First-principles data

[DFT (r2SCAN)] monoclinic TlHg3F7 [C2/m]: unit cell volume (Z = 2) = 358.4 Å³
[DFT (PBEsol)] Li2TaNbS6 [R-3]: cell volume V (hexagonal axes) = 553.0 Å³, number of formula units Z = 3
[r2SCAN+U] TlHgPuBr6 [P-31c]: unit cell volume = 673.6 Å³, number of formula units Z = 2
[N12] tetragonal TiTa2 [I4/mmm]: unit cell volume (Z = 2) = 103.6 Å³, volume per atom = 17.26 Å³
[DFT (PBEsol)] monoclinic ordered Hf0.5Ti0.5O2 [C2/m]: cell volume V (24 atoms) = 304.6 Å³
[revTPSS] tetragonal Ti4RhCu3 [P4mm]: conventional cell volume (8 atoms) = 113.0 Å³
[DFT (PBEsol)] Zn3In3AsP2Te3 [Cm]: cell volume V = 650.0 Å³, number of atoms in the cell = 24
[DFT (r2SCAN)] tetragonal NaAg3Bi3AuCr16O56 [I4]: unit cell volume (160 atoms) = 2360 Å³, volume per atom = 14.75 Å³